Computed values

Ba3Hf2S7 [I4/mmm] by r2SCAN+rVV10 shifted to the HSE06 gap -> refractive index at long wavelengths 2.57, electronic permittivity 6.60, refractive index at 589 nm 2.84, birefringence at long wavelengths 0.018, birefringence at 589 nm 0.025, onset of direct absorption at 1 per μm 1.87 eV